Crystal & Symmetry & Method & Remark & Result \\
\hline
Mn2FeGaN & C2/m & r2SCAN meta-GGA & - & elastic stiffness constant C$_{44}$ 85.8 GPa; elastic stiffness constant C$_{55}$ 76.5 GPa; elastic stiffness constant C$_{66}$ 87.1 GPa; elastic stiffness constant C$_{15}$ 1.0 GPa; elastic stiffness constant C$_{25}$ -3.2 GPa; elastic stiffness constant C$_{35}$ 13.0 GPa \\
cubic double perovskite lead scandium tantalate & - & r2SCAN meta-GGA & - & volume per atom 13.4 A^3/atom \\
tetragonal NaCd$_2$InTe$_4$ & I-42m & r2SCAN+rVV10 & - & electron effective mass m$_n$* (density of states) 0.14 mₑ; electron effective density of states (Nc) at 300 K 1.4e+18 cm^-3; energy separation between the two lowest conduction bands 1.38 eV; m$_h$ 0.67 mₑ; hole density-of-states effective mass 0.72 mₑ; valence band effective density of states N$_v$ at 300 K 1.5e+19 cm^-3 \\
cubic ScTiPd$_2$ & Fm-3m & r2SCAN meta-GGA & - & net spin moment 0.00 μB per atom \\
Cmcm ZrSi2(010) on P-3m1 Nd2O2Se(01-11) & - & r2SCAN+rVV10 & - & shortest interfacial contact distance 2.14 Å \\
cubic Y$_4$CoGa$_{12}$ & Im-3m & r2SCAN meta-GGA & - & 450 nm reflectance 63 %; 550 nm reflectance 60 %; 633 nm reflectance 60 %; 650 nm reflectance 60 % \\
AgCu3Se2 & C2/m & r2SCAN meta-GGA & - & computed band gap 0.00 eV \\
orthorhombic SrIn$_2$Sn$_6$ & Cmmm & r2SCAN meta-GGA & - & formation energy -0.05 eV per atom \\
monoclinic HgInGaCl$_4$ & C2/m & r2SCAN+rVV10 & - & convex hull distance ΔE$_{hull}$ 94 meV/atom; cohesive energy of the solid 2.70 eV per atom; mass per unit volume 3.63 g/cc; SOC-corrected formation energy -1.018 eV per atom \\
monoclinic AgAuS$_4$ & P2/c & r2SCAN meta-GGA & - & electron effective mass in a direction tilted 6 degrees from the a axis 0.29 mₑ; electron mass 6° off the ab-plane normal 0.47 mₑ; electron effective mass along the b axis 0.93 mₑ \\
film of NiSb(0001) on CeO$_2$(111) & - & r2SCAN+rVV10 & - & shortest interfacial contact distance 1.82 Å; interface dipole potential step ΔV 0.07 eV \\
half-Heusler ZrIrAs & - & PET-OMAD-S (machine-learned potential) & without LO-TO splitting & highest Γ-point phonon frequency 214 cm⁻¹ \\